r2SCAN+rVV10 gives the cadmium manganese selenide CdMn₄Se₅ [I4̄, No. 82] a largest altermagnetic splitting of 0.24 eV, a mean altermagnetic splitting of 0.057 eV and a lead of the best altermagnetic order over the best other of 3.2 meV per magnetic atom.
r2SCAN+U gives the manganese iron oxide MnFeO₃ [Cc, No. 9] a largest altermagnetic splitting of 0.23 eV and a mean altermagnetic splitting of 0.063 eV.
r2SCAN+rVV10 gives the cesium manganese tungsten chloride CsMnWCl₇ [P4₂/mmc, No. 131] a largest altermagnetic splitting of 0.29 eV, a mean altermagnetic splitting of 0.041 eV and a lead of the best altermagnetic order over the best other of 4.0 meV per magnetic atom.
r2SCAN+U+rVV10 gives the lithium titanium chloride LiTiCl₃ [C222, No. 21] a largest altermagnetic splitting of 0.05 eV, a mean altermagnetic splitting of 0.008 eV and a lead of the best altermagnetic order over the best other of 0.2 meV per magnetic atom.
r²SCAN gives RbCu2F5 [C2/c] a largest altermagnetic splitting of 0.22 eV, a mean altermagnetic splitting of 0.048 eV and a lead of the best altermagnetic order over the best other of 4.9 meV per magnetic atom.
r2SCAN+rVV10 gives the iron niobium sulfide FeNb₂S₄ [Pc, No. 7] a largest altermagnetic splitting of 0.14 eV, a mean altermagnetic splitting of 0.027 eV and a lead of the best altermagnetic order over the best other of 0.5 meV per magnetic atom.
r²SCAN gives the magnesium nickel platinum oxide Mg₄Ni₂PtO₈ [I4/mmm, No. 139] a largest altermagnetic splitting of 0.43 eV, a mean altermagnetic splitting of 0.052 eV and a lead of the best altermagnetic order over the best other of 47.2 meV per magnetic atom.
r2SCAN+rVV10 predicts that the potassium tantalum manganese phosphide K₃TaMn₂P₄ [Cm, No. 8] has a largest altermagnetic splitting of 1.10 eV, a mean altermagnetic splitting of 0.398 eV and a lead of the best altermagnetic order over the best other of 0.1 meV per magnetic atom.
r2SCAN+U gives the cobalt palladium fluoride CoPdF₄ [I4₁md, No. 109] a largest altermagnetic splitting of 0.27 eV, a mean altermagnetic splitting of 0.044 eV and a lead of the best altermagnetic order over the best other of 8.3 meV per magnetic atom.
r2SCAN+U predicts that perovskite CaCrO₃ has a largest altermagnetic splitting of 0.14 eV, a mean altermagnetic splitting of 0.012 eV and a lead of the best altermagnetic order over the best other of 0.0 meV per magnetic atom.
r²SCAN predicts that the sodium lead copper fluoride NaPbCu₂F₇ [Cc, No. 9] has a largest altermagnetic splitting of 0.16 eV, a mean altermagnetic splitting of 0.031 eV and a lead of the best altermagnetic order over the best other of 3.0 meV per magnetic atom.
r2SCAN+U gives potassium trifluoroferrate(II) (KFeF₃) [I4/mcm, No. 140] a largest altermagnetic splitting of 0.05 eV, a mean altermagnetic splitting of 0.013 eV and a lead of the best altermagnetic order over the best other of 9.9 meV per magnetic atom.